| formula | symmetry | case | theory | remark | result | experimental value |
|---|---|---|---|---|---|---|
| LaAgNb2O7 | No. 119 | - | r2SCAN meta-GGA | - | number of electrons in occupied 4d states per Nb atom 2.5; centroid of the occupied Nb 4d PDOS (E_VBM = 0) -4.50 eV; number of electrons in occupied 2p states per O atom 4.8; centroid of the occupied O 2p PDOS (E_VBM = 0) -3.05 eV | - |
| ZrTa3Si4Te4 | No. 107 | - | rVV10 | without LO-TO splitting | highest Γ-point phonon frequency 399 cm⁻¹ | - |
| Na2In2OSe3 | C2 | on the lattice of Na2Ga2OSe3 | HSE06 hybrid DFT | - | theoretical minimum direct band gap 2.342 eV | - |
| orthorhombic LaAsTe(001) deposited on cubic AlP(110) | - | - | r2SCAN+rVV10 with HSE06 band edges | - | valence band offset of LaAsTe with respect to AlP 1.32 eV; conduction band offset of LaAsTe with respect to AlP -0.495 eV | - |
| CdHgZn3S5 | No. 160 | - | r2SCAN meta-GGA | - | wavenumber of the lowest-lying optical phonon at the Brillouin zone centre (negative if imaginary) 24.35 cm⁻¹ | - |
| RbAlTe2 | I4/mcm | - | r2SCAN+rVV10 shifted to the HSE06 gap | - | theoretical optical absorption onset relative to Eg 0.79 eV; optical absorption edge at 10 μm⁻¹ (direct transitions only) 3.65 eV; α at 589 nm (direct transitions only) 0.00 per μm; ideal PCE at 0.5 μm absorber thickness (direct transitions only) 1.6 % | - |
| copper metaphosphate (CuP2O6) | No. 15 | - | r2SCAN meta-GGA | - | magnetic moment 0.0 μB/atom | - |
| Tb deposited on ZnSe(110) | - | - | r2SCAN meta-GGA | - | interfacial energy -2.98 J m-2 | - |
| gallaborane (GaH2(BH4)) | No. 15 | holes | r2SCAN + spin-orbit coupling | - | highest power factor normalised by the relaxation time at 300 K 11 ×10¹⁰ W/(m K² s); highest power factor normalised by the relaxation time at 600 K 22 ×10¹⁰ W/(m K² s); highest power factor normalised by the relaxation time at 900 K 27 ×10¹⁰ W/(m K² s) | - |
| LaBi2O4Br | P4/mmm | - | rev-vdW-DF2 | - | cell volume per atom 18 Å³ per atom | - |
| ordered ThSb0.8As0.2 | No. 166 | - | r2SCAN+rVV10 | - | centroid of the occupied Sb 5p PDOS (EF = 0) -2.98 eV; number of electrons in occupied 4s states per As atom 1.4; centroid of the occupied As 4s PDOS (EF = 0) -11.20 eV; number of electrons in occupied 4p states per As atom 3.6; centroid of the occupied As 4p PDOS (EF = 0) -3.36 eV | - |
| PrIr4B4 | P42/n | - | r2SCAN meta-GGA | - | ρλ product along the least favorable axis 51.9 ×10⁻¹⁶ Ω m² | - |
| CaPd2In2 | No. 11 | - | r2SCAN meta-GGA | - | cell volume per atom 22 Å³ per atom | - |
| ScTaCo2Sb2 | No. 31 | electrons | r2SCAN + spin-orbit coupling | The undoped crystal's own electrons and holes change the coefficient by 10 μV/K or more up to 10¹⁹ per cm³ at 900 K, and the second set's often at heavier doping and lower temperature too. Those values hang on the gap, and on giving electrons and holes the same relaxation time. HSE06 gives these bands a gap of 1.21 eV | Seebeck coefficient S at T = 900 K and doping concentration 1e+18 cm⁻³ -347 μV/K; Seebeck coefficient S at T = 900 K and doping concentration 1e+19 cm⁻³ -565 μV/K; Seebeck coefficient S at T = 900 K and doping concentration 1e+20 cm⁻³ -386 μV/K; Seebeck coefficient S at T = 900 K and doping concentration 1e+21 cm⁻³ -194 μV/K | - |
| Sr2Pt(OH)8 | No. 14 | - | r2SCAN meta-GGA | - | E_hull 0.0 meV atom⁻¹; crystal binding energy relative to isolated atoms 4.19 eV atom⁻¹; ρ 4.64 g/cc; SOC-corrected formation energy -1.523 eV atom⁻¹ | - |
| RbTl2TmI6 | No. 146 | - | HSE06 hybrid DFT | 4f levels left out | theoretical energy band gap 4.0 eV | - |
| LaPtAl6 | No. 123 | - | r2SCAN meta-GGA | metallic, and in good metals electrons carry most of the heat | K/μ 1.68; longitudinal sound velocity vL 5.71 km/s; shear-wave speed cs 3.29 km/s; mean sound velocity vm 3.65 km/s; Debye temp. 404 K; minimum lattice thermal conductivity κ_min 0.94 W m-1 K-1 | - |
| NiZrTe2 | Cmce | - | r2SCAN+rVV10 | - | imaginary part of the interband dielectric function at 3 eV 10; imaginary part of the interband dielectric function at 5 eV 8.3 | - |
| spinel Er2CdS4 | - | evaluated at temperature T = 600 K | r2SCAN meta-GGA | - | cutoff frequency for 50% of the phonon heat transport 27 cm⁻¹; cutoff frequency for 90% of the phonon heat transport 90 cm⁻¹ | - |
| spinel magnesium chromite | - | - | PBE+U | - | length of lattice vector a 8.433 Å | a = 8.333 Å (picrochromite, spinel, 299 K, X-ray diffraction) |
| CuBS2 | No. 111 | - | r2SCAN meta-GGA | - | bulk modulus K 38 GPa | - |
| Sr3Sc2(SeO3)6 | R-3c | - | r2SCAN meta-GGA | - | nearest-neighbour Se–O distance 1.67 Å; nearest-neighbour Sc–O distance 2.10 Å; nearest-neighbour Sr–O distance 2.58 Å | - |
| LuBi3O6 | No. 148 | O-site vacancy, 18f (0.02, 0.17, 0.87), growth conditions giving the lowest defect formation energy | r2SCAN with HSE06 band edges | further charges may be stable | ΔEf(q = +2) with the Fermi energy at the VBM -2.76 eV; ΔEf(q = +1) with the Fermi energy at the VBM -0.28 eV; ΔEf(q = 0) with the Fermi energy at the VBM 1.97 eV | - |
| CoNi2Pt4Cu | P4mm | - | r2SCAN meta-GGA | - | elastic stiffness constant C11 392 GPa; elastic stiffness constant C12 128 GPa; elastic stiffness constant C13 182 GPa; elastic stiffness constant C33 286 GPa; elastic stiffness constant C44 118 GPa; elastic stiffness constant C66 67.5 GPa | - |
| Mg3RhAl3Si2 | P-62m | - | TM | - | cell volume per atom 17 Å³ per atom | - |
| P-6m2 MoC(11-20) on P42/mnm MoO2(101) | - | - | r2SCAN+rVV10 | - | interface separation energy 4.00 J m-2; minimum distance across the interface d_min 2.07 Å | - |
| ilmenite-type MgGeO3 | R-3 | - | r2SCAN meta-GGA | - | elastic stiffness constant C15 15.9 GPa | - |
| TaAu2Zn | No. 123 | - | r2SCAN meta-GGA | - | Drude plasma energy ħΩ_p 7.27 eV; r.m.s. Fermi speed 7.38 ×10⁵ m/s; ρλ 7.53 ×10⁻¹⁶ Ω m²; minimum plasma frequency 6.02 eV; largest principal value of ωp 7.83 eV; resistivity–mean free path product along the best axis 6.51 ×10⁻¹⁶ Ω m² | - |
| LaScMoO6 | No. 149 | - | r2SCAN meta-GGA | - | average Bader volume per La atom 19.3 Å^3; average Bader volume per Sc atom 8.2 Å^3; average Bader volume per Mo atom 8.4 Å^3; average Bader volume per O atom 14.7 Å^3 | - |
| SrRuAs2 | No. 129 | 99Ru Mössbauer spectrum | r2SCAN meta-GGA | - | Ru Mössbauer isomer shift with respect to ruthenium metal -0.49 mm/s; Ru quadrupole interaction eQV_zz 0.37 mm/s; electric field gradient Vzz at Ru 4.83 ×10²¹ V/m²; asymmetry parameter η of the Ru EFG tensor 0.00 | - |
| tetragonal InGaAs2(100) [zincblende (110)] deposited on tetragonal CuGaTe2(110) | - | - | HSE06 hybrid DFT | not checked against measurements | valence band offset of InGaAs2 with respect to CuGaTe2 -0.25 eV; conduction band offset of InGaAs2 with respect to CuGaTe2 -0.87 eV | - |
| Rh5Co | No. 164 | - | rVV10 | - | average DOS within approximately ±0.2 eV of the Fermi level 1.427 states/eV per atom; spin polarization around the Fermi energy -8.08 %; largest local spin magnetic moment μ_spin 1.797 μ_B | - |